SrMnO4 (strontium manganate(VI)) [#14]; r2SCAN+U; average vibrational frequency of the strontium atoms 118 cm-1; average vibrational frequency of the manganese atoms 403 cm-1; average vibrational frequency of the oxygen atoms 411 cm-1
Ti3Ni4Bi2Sb2 [I-42m]; r2SCAN meta-GGA; average vibrational frequency of the titanium atoms 227 cm-1; average vibrational frequency of the nickel atoms 207 cm-1; average vibrational frequency of the bismuth atoms 105 cm-1; average vibrational frequency of the antimony atoms 150 cm-1
BaZn(SO4)2 [P-3]; r2SCAN meta-GGA; average vibrational frequency of the barium atoms 92 cm-1; average vibrational frequency of the zinc atoms 166 cm-1; average vibrational frequency of the sulfur atoms 688 cm-1; average vibrational frequency of the oxygen atoms 505 cm-1
GaAg2CaF8 [#10]; r2SCAN meta-GGA; average vibrational frequency of the silver atoms 114 cm-1; average vibrational frequency of the calcium atoms 211 cm-1; average vibrational frequency of the gallium atoms 249 cm-1; average vibrational frequency of the fluorine atoms 267 cm-1